Computed values

| crystal | space group | method | remark | result |
|---|---|---|---|---|
| La6N4TeS | #12 | MACE-MPA-0 (machine-learned potential) | - | lowest optical phonon at the zone centre (negative if imaginary) 58.18 cm⁻¹ |
| K2NaNiF6 | #139 | r2SCAN+U | - | log moment slope with log volume 0.15; hydrostatic bulk modulus 52.7 GPa |
| TlYCrCl6 | #5 | r2SCAN+U+rVV10 | - | calculated least direct gap 1.64 eV; calculated band gap with spin-orbit coupling 1.61 eV |
| BiMgBeO2(AsO4) | #14 | HSE06 hybrid DFT | - | net moment 0.00 μB/atom |
| ScPd3Sn2 | #65 | r2SCAN meta-GGA | - | permittivity at 633 nm (ε1) -3.4; permittivity at 633 nm (ε2) 15 |
| InSbTe3 | R3m | r2SCANh | - | volume 33.3 Å³/atom |
| BaSrCrTaO6 | #216 | MACE-MPA-0 (machine-learned potential) | not the ground state | lowest optical phonon at the zone centre (negative if imaginary) 45.45 cm⁻¹ |
| MoRu | #166 | DFT-LDA | - | energy of formation 0.13 eV/atom |